Simulation summary

InBN₂ (space group P-4m2)
functional: PET-OMat-S (machine-learned potential)
single-crystal elastic constant C44: 111.1 GPa
νH: 0.275
polycrystalline longitudinal elastic wave velocity vl: 7.360 km s⁻¹
isotropic aggregate VS: 4.100 km s⁻¹
ΘD (elastic): 626.7 K

HfZr2C3 (space group I4/mmm)
functional: PET-OMAD-S (machine-learned potential)
single-crystal elastic constant C44: 114.5 GPa
νH: 0.236
polycrystalline longitudinal elastic wave velocity vl: 6.945 km s⁻¹
isotropic aggregate VS: 4.084 km s⁻¹
ΘD (elastic): 579.7 K

MoTaC₂ (space group P-6m2)
functional: SevenNet-l3i5 (machine-learned potential)
single-crystal elastic constant C44: 137.4 GPa
νH: 0.268
polycrystalline longitudinal elastic wave velocity vl: 6.531 km s⁻¹
isotropic aggregate VS: 3.679 km s⁻¹
ΘD (elastic): 548.2 K

Mo₃TaN₄ (space group P-3m1)
functional: MACE-MPA-0 (machine-learned potential)
single-crystal elastic constant C44: 167.6 GPa
νH: 0.305
polycrystalline longitudinal elastic wave velocity vl: 7.930 km s⁻¹
isotropic aggregate VS: 4.197 km s⁻¹
ΘD (elastic): 643.9 K

ordered ZnS₀.₅Te₀.₅ (space group P3m1), -2% biaxial strain in the (0001) plane
functional: PBEsol
single-crystal elastic constant C44: 20.58 GPa
energy relative to the unstrained structure: 8.372 meV per atom
average in-plane normal stress (+ tensile, − compressive): -2.559 GPa
νH: 0.324
polycrystalline longitudinal elastic wave velocity vl: 4.444 km s⁻¹
isotropic aggregate VS: 2.268 km s⁻¹

Ag₂InSb (space group P-6m2)
functional: PET-MAD-S 1.6 (machine-learned potential)
single-crystal elastic constant C44: 22.12 GPa
νH: 0.434

Hf₂PbSrO₆ (space group P4/mmm)
functional: MACE-MPA-0 (machine-learned potential)
single-crystal elastic constant C44: 74.89 GPa
νH: 0.272
polycrystalline longitudinal elastic wave velocity vl: 5.760 km s⁻¹
isotropic aggregate VS: 3.221 km s⁻¹
ΘD (elastic): 440.1 K

IrCo₃Si₄ (space group R3)
functional: PET-OMat-S (machine-learned potential)
single-crystal elastic constant C44: 94.70 GPa
νH: 0.310
polycrystalline longitudinal elastic wave velocity vl: 6.358 km s⁻¹
isotropic aggregate VS: 3.334 km s⁻¹
ΘD (elastic): 490.1 K

Sc2PC2 (space group I4/mmm)
functional: PET-OMAD-S (machine-learned potential)
single-crystal elastic constant C44: 41.00 GPa
νH: 0.302
polycrystalline longitudinal elastic wave velocity vl: 7.792 km s⁻¹
isotropic aggregate VS: 4.152 km s⁻¹
ΘD (elastic): 597.9 K

ordered W₀.₅Mo₀.₅Si₂ (space group P4/mmm)
functional: PET-OMAD-S (machine-learned potential)
single-crystal elastic constant C44: 163.7 GPa
νH: 0.188
polycrystalline longitudinal elastic wave velocity vl: 7.231 km s⁻¹
isotropic aggregate VS: 4.482 km s⁻¹
ΘD (elastic): 620.6 K

CaAlSiH (space group P3m1)
functional: PBEsol
single-crystal elastic constant C44: 41.62 GPa
νH: 0.207
polycrystalline longitudinal elastic wave velocity vl: 6.832 km s⁻¹
isotropic aggregate VS: 4.153 km s⁻¹
ΘD (elastic): 534.2 K

SnZnLu (space group F-43m)
functional: PBEsol
single-crystal elastic constant C44: 21.73 GPa
νH: 0.325
polycrystalline longitudinal elastic wave velocity vl: 3.411 km s⁻¹
isotropic aggregate VS: 1.736 km s⁻¹
ΘD (elastic): 206.2 K